DFT results

Within DFT (PBE), hexagonal scandium monotelluride (ScTe) (space group P63/mmc) is found to have a unit-cell volume (8 atoms) of 203.9 Å³.
rhombohedral manganese monoxide (MnO) (space group R-3m) was studied in DFT (r2SCAN), where its unit-cell volume (hexagonal axes) equals 64.55 Å³, its number of formula units Z equals 3 and its volume per atom equals 10.76 Å³.
Within PET-MAD-S 1.6 (machine-learned potential), orthorhombic ordered Ti0.8Zr0.2N (space group Immm) is found to have a unit-cell volume (20 atoms) of 202.3 Å³.
Within DFT-LDA, cubic Co3OsAl4 (space group Im-3m) is found to have a unit-cell volume of 186.5 Å³ and a number of formula units Z of 2.
tetragonal Pb3ZnS4 (space group P4/mmm) was studied in DFT (PBEsol), where its unit-cell volume equals 189.6 Å³, its number of atoms in the cell equals 8 and its volume per atom equals 23.70 Å³.
Within MACE-MPA-0 (machine-learned potential), hexagonal tungsten (W) (space group P6/mmm) is found to have a unit-cell volume (3 atoms) of 50.14 Å³.
Within DFT (r2SCAN), orthorhombic barium disilicide (space group Pnma) is found to have a unit-cell volume of 707.8 Å³ and a number of atoms in the cell of 24.
Within r2SCAN+D4, trigonal Al2SiS2 (space group P-3m1) is found to have a unit-cell volume (Z = 2) of 216.9 Å³.
orthorhombic KLi2BO3 (space group Pmmn) was studied in DFT (r2SCAN), where its unit-cell volume (Z = 2) equals 164.4 Å³.
monoclinic manganese thiochromite (MnCr2S4) (space group C2/m) was studied in DFT (r2SCAN), where its unit-cell volume (14 atoms) equals 248.9 Å³.
Within PBE+D3(BJ), hexagonal ordered Mo0.5W0.5Se2 (space group P-6m2) is found to have a unit-cell volume (6 atoms) of 118.4 Å³.
Within DFT (r2SCAN), tetragonal KFeH3 (space group P4/mmm) is found to have a unit-cell volume of 55.35 Å³ and a number of formula units Z of 1.
CaHgGe (space group P4/nmm) was studied in DFT (r2SCAN), where its unit-cell volume equals 145.0 Å³, its number of atoms in the cell equals 6 and its volume per atom equals 24.17 Å³.
Within WC, RuCoPdNi (space group Pmmm) is found to have a unit-cell volume (4 atoms) of 49.84 Å³.
Within optPBE-vdW, TiRuNiZn (space group Pmmm) is found to have a unit-cell volume of 53.85 Å³, a number of formula units Z of 1 and a volume per atom of 13.46 Å³.
Within MACE-MPA-0 (machine-learned potential), hexagonal stannic oxide (SnO2) (space group P63/mmc) is found to have a unit-cell volume of 360.3 Å³, a number of atoms in the cell of 12 and a volume per atom of 30.03 Å³.